Cs3NbO2S2 (space group Imm2); r²SCAN; cell volume 567.2 Å³; number of atoms in the cell 16
ScTaAl2 (space group P4/mmm); r²SCAN; cell volume 70.96 Å³; number of formula units Z 1
GaAlSbAs (space group P3m1); GGA-PBEsol; cell volume 102.6 Å³; number of atoms in the cell 4
WRh (space group Pmma); GGA-PBEsol; cell volume 173.2 Å³; number of formula units Z 6
RbScO2 (space group R-3m); PET-MAD-S 1.6 (machine-learned potential); cell volume (hexagonal axes, 12 atoms) 176.4 Å³
Bi2CrInO6 (space group R3); SevenNet-l3i5 (machine-learned potential); cell volume (hexagonal axes, 30 atoms) 410.3 Å³; volume per atom 13.68 Å³
ZrTiN (space group Cmmm); GGA-PBEsol; cell volume (12 atoms) 166.2 Å³
VPt (space group P4/mmm); MEAM (force field); cell volume 28.05 Å³; number of formula units Z 1
Ba2OsCdC6 (space group Fm-3m); MACE-MPA-0 (machine-learned potential); cell volume 672.4 Å³; number of formula units Z 4
CrGa2S4 (space group P-3m1); r2SCAN+rVV10; cell volume (Z = 1) 141.4 Å³; volume per atom 20.21 Å³
Rb3AuSn2O3 (space group P-3m1); vdW-DF3-opt2; cell volume 234.0 Å³; number of formula units Z 1
Sr2HfTiO6 (space group P4/mmm); GGA-PBE; cell volume 132.2 Å³; number of formula units Z 1; volume per atom 13.22 Å³
KFeVO4 (space group Cc); r2SCAN+U; cell volume 470.1 Å³; number of atoms in the cell 28
cubic Laves phase ZrCo2; GGA-PBE; cell volume (24 atoms) 328.3 Å³
Ir2Ga2Sn (space group P-3m1); SG4; cell volume (Z = 1) 85.62 Å³; volume per atom 17.12 Å³
TiCuRhGa (space group F-43m); SOGGA; cell volume 216.1 Å³; number of formula units Z 4
RbMgAs (space group P4/nmm); HSEsol; cell volume 167.8 Å³; number of formula units Z 2; volume per atom 27.96 Å³
LiMgLaPd2 (space group I-4m2); HSE; cell volume 206.2 Å³; number of atoms in the cell 10
magnesium germanium arsenide (space group P3m1); AM05; cell volume (4 atoms) 103.9 Å³
Cd2SeS (space group P-4m2); r²SCAN; cell volume (4 atoms) 108.5 Å³
WMoCo6 (space group P-6m2); GGA-PBE; cell volume 92.16 Å³; number of formula units Z 1; volume per atom 11.52 Å³
titanium dicarbide (space group P6/mmm); GGA-PBEsol; cell volume (3 atoms) 23.10 Å³
In2GaAlAs2P2 (space group Cm); GGA-PBEsol; cell volume (16 atoms) 383.4 Å³; volume per atom 23.96 Å³
ZrNb3C2P2 (space group P3m1); r²SCAN; cell volume 112.9 Å³; number of formula units Z 1; volume per atom 14.12 Å³
tin monosulfide (space group P6_3mc); GGA-PBEsol; cell volume 118.2 Å³; number of formula units Z 2; volume per atom 29.54 Å³
BaCa2Mg (space group P4mm); MACE-MPA-0 (machine-learned potential); cell volume 167.5 Å³; number of atoms in the cell 4
VSiW (space group I4mm); HSE; cell volume 82.02 Å³; number of atoms in the cell 6; volume per atom 13.67 Å³
TaSiGe (space group P3212); BEEF-vdW; cell volume (Z = 3) 139.4 Å³
C7H6ClNO3S (space group P2_1/c); r2SCAN+rVV10; cell volume (76 atoms) 838.3 Å³; volume per atom 11.03 Å³
BiIn2Te3 (space group Immm); r2SCAN+rVV10; cell volume (Z = 2) 377.3 Å³; volume per atom 31.44 Å³
NiPdCu4Zn6 (space group I4/mmm); r²SCAN; cell volume 302.1 Å³; number of atoms in the cell 24
GeBi3GaSe7 (space group P3m1); r2SCAN+rVV10; cell volume 315.2 Å³; number of formula units Z 1; volume per atom 26.26 Å³